Calculations on YMgPd4Zn2 [R-3m] with r²SCAN yield a reflectance at a wavelength of 450 nm of 42 %, a reflectance at a wavelength of 550 nm of 58 %, a reflectance at a wavelength of 633 nm of 67 % and a reflectance at a wavelength of 650 nm of 68 %.
With r²SCAN, we obtain for the (001) surface of SrGa2(P2O7)2 [P-1] (ending in half a plane of Ga over O) an energy of occupied surface states above the valence band maximum of 0.52 eV, an energy of the lowest unoccupied surface state below the CBM of 1.46 eV and a direction-averaged surface stress (tensile positive) of -0.7 N/m.